Simulation summary

compound & space group & case & method & remark & result \\
\hline
YScInN3 & - & (110) film, about 10 Å thick & DFT-LDA & - & E$_{vac}$ − E$_{CBM}$ 3.39 eV \\
Na$_{2}$Mg$_{2}$SbAs & Pmma & 1:1 superlattice & GGA-PBEsol & doubtful & hole effective mass (harmonic mean over directions) 0.250 m_0 \\
Sr$_{3}$Mn$_{2}$Sb$_{2}$Te$_{2}$ & R3m & - & HSE & - & calculated minimum direct band gap 1.99 eV \\
Sc$_{2}$TiB$_{5}$ & Cmcm & - & GGA-PBE & - & crystal density 3.91 g/cm³; energy relative to competing phases 51 meV atom⁻¹; cohesive energy (E$_{coh}$) 6.42 eV/atom; DOS(E$_{F}$) 0.35 per eV per atom \\